DFT results

Ho/SiGe(001) metal-semiconductor junction
functional: r²SCAN
interfacial energy: -2.57 J m⁻²

TiSi on Si(110), with segregated Sb
functional: r²SCAN
interfacial energy: 1.30 J m⁻²

Eu/β-Ga2O3(-201) metal-semiconductor junction
functional: r²SCAN
interfacial energy: -6.08 J m⁻²

ZrGe2 on Ge(001)
functional: r²SCAN
interfacial energy: 1.04 J m⁻²

CaSi on CdS(0001)
functional: r²SCAN
interfacial energy: -1.11 J m⁻²

Pd5In3/ZnO(000-1) metal-semiconductor junction
functional: r²SCAN
interfacial energy: 1.26 J m⁻²

TaNi2Ga/Si(001) metal-semiconductor junction
functional: r²SCAN
interfacial energy: 0.64 J m⁻²

Zr/c-BN(001) metal-semiconductor junction
functional: r²SCAN
interfacial energy: 1.75 J m⁻²

Ta on c-BN(001)
functional: r²SCAN
interfacial energy: 3.13 J m⁻²

ZrCr2/O-terminated diamond(001) metal-semiconductor junction
functional: r²SCAN
interfacial energy: -5.06 J m⁻²

ScAs/6H-SiC(000-1) metal-semiconductor junction
functional: r²SCAN
interfacial energy: 2.09 J m⁻²

Re/BP(110) metal-semiconductor junction
functional: r²SCAN
interfacial energy: 1.86 J m⁻²

Mo3Si on BAs(110)
functional: r²SCAN
interfacial energy: 2.03 J m⁻²

ErSi/Si(111) metal-semiconductor junction, with segregated B
functional: r²SCAN
interfacial energy: 1.03 J m⁻²

Nb3Au/3C-SiC(001) metal-semiconductor junction
functional: r²SCAN
interfacial energy: 1.74 J m⁻²